crystal	symmetry	theory	remark	energy of formation [eV per atom]
tetragonal Hf3Rh	P4/mmm	r2SCAN	-	-0.5
orthorhombic AlCoNiTi	Pmmm	PBEsol	-	-0.5
tetragonal Co2PtRh	I4/mmm	r2SCAN	-	-0.1
hexagonal AuInMg6	P-6m2	r2SCAN	-	-0.2
monoclinic CuLu2MnO6	P2_1/c	r2SCAN+U	-	-2.7
tetragonal Ca4Pb3Tl	I4/mmm	r2SCAN	-	-0.6
monoclinic CLaN2O2Y	P2_1/c	r2SCAN+rVV10	-	-2.4
hexagonal IrScSi	P-62m	r2SCAN	-	-1.2
monoclinic BaP2Pt	P2/m	r2SCAN	-	-1.1
Cr2TiV2O10	Pm	r2SCAN+U	-	-2.5
trigonal In2Sn2Sr	P-3m1	r2SCAN+rVV10	-	-0.4
YPt2Sn	P63/mmc	r2SCAN	-	-1.1
tetragonal Li2Mn3O10Rh2	I4_1	r2SCAN+U	-	-1.7
orthorhombic Al4Cu2Rh	Cmmm	PET-OMat-S (machine-learned potential)	-	-0.5
PbHgSn2SeS3	Cm	r2SCAN	doubtful: it includes the strain energy of another functional's geometry	-0.4
RbNaMgCdBi2	Pmm2	HSE06	-	-0.4
rhombohedral AgAl3Zr2	R-3m	LDA	doubtful: it includes the strain energy of another functional's geometry	-0.5
tetragonal EuF8KPd2	I422	r2SCAN	-	-2.5
cubic Co7Ge6Hf4	Im-3m	r2SCAN	-	-0.5
tetragonal Rh2SiZn	P4/mmm	r2SCAN	-	-0.7
TbAl3Cl12	P3112	r2SCAN+rVV10	-	-2.0
BaSr2MgTe4	P-1	SevenNet-l3i5 (machine-learned potential)	-	-1.5
orthorhombic IrPt3	Pmmm	AM05	-	0.1
orthorhombic Cs2Se8Sn3Zn	P2_12_12_1	HSE06	it relaxed far from the starting structure	-0.8